First-principles data

CsSiAsTe (space group C2/c) was studied in r2SCAN, where its E_f equals -0.55 eV atom⁻¹.

BaWPO6 (space group P312) was studied in PBEsol, where its E_f equals -2.37 eV atom⁻¹.

Sc3Ir3Rh3Al2Ga (space group Imm2) was studied in PBEsol, where its E_f equals -0.99 eV atom⁻¹.

La2PTe (space group R-3m) was studied in r²SCAN+rVV10, where its E_f equals -1.91 eV atom⁻¹.

Within vdW-DF-C09, Mn7Ga2O6 (space group C2/m) (remark: doubtful: it includes the strain energy of another functional's geometry) is found to have an E_f of -1.12 eV atom⁻¹.

Within PBEsol, WTi3S4Se4 (space group R3m) is found to have an E_f of -1.02 eV atom⁻¹.

Cr2InB2 (space group Cmmm) was studied in PBEsol, where its E_f equals -0.20 eV atom⁻¹.

AsPS3 (space group Ima2) was studied in r²SCAN+rVV10, where its E_f equals -0.12 eV atom⁻¹.

Within r2SCAN, Ba(O2)2 (space group C2/c) is found to have an E_f of -1.21 eV atom⁻¹.

Cs2AgBiCl6 double perovskite was studied in PBE+D3, where its E_f equals -1.48 eV atom⁻¹.

ScZrCu4Ga2 (space group P-6m2) was studied in r2SCAN, where its E_f equals -0.39 eV atom⁻¹.

Within HSE06, BaLi3 (space group Pmmm) (remark: doubtful: it includes the strain energy of another functional's geometry) is found to have an E_f of 0.06 eV atom⁻¹.